Simulation summary

Q: What does WC give for AsCoRu [F-43m]?
A: The unit-cell volume is 169.6 Å³ and the number of formula units Z is 4.

Q: What does DFT (r2SCAN) give for Ba2O7P2 [C2/m]?
A: The unit-cell volume (Z = 2) is 365.6 Å³ and the volume per atom is 16.62 Å³.